Simulation summary

When Ti2MnNi3Sb3 in Imm2 is calculated with r²SCAN, the conventional cell volume (Z = 2) is 310.1 Å³ and the volume per atom is 17.23 Å³.